Calculated properties

NiAuSn [I4/mmm]; PBEsol+DMFT; long-time d-shell moment in the paramagnet (maximum over sites): 0.117 μB; maximum instantaneous local moment of a d shell: 0.968 μB; ratio of the quasiparticle effective mass to the band mass: 1.367